Calculated properties

- Ni5Tl in Cmmm: PBEsol+SOC (remark: another spin order may be lower) total magnetic moment 1.30 μB/formula unit
- Ba6Mn2N6O in R-3: PBEsol+SOC (remark: another spin order may be lower) total magnetic moment 2.00 μB/formula unit
- MgCr2O2(PO4)2 in Fddd: r2SCAN+U total magnetic moment 4.00 μB/formula unit
- Zr4Co2C in Fd-3m: DFT-r2SCAN total magnetic moment 0.00 μB/formula unit